Computed values

Q: What does WC give for HgZn₂Cd₂STe₄ (P1) (P1 order with 50% unlike pairs) (remark: doubtful: it includes the strain energy of another functional's geometry)?
A: The configurational energy (C2 ordering taken as zero) is 9.499 meV/atom.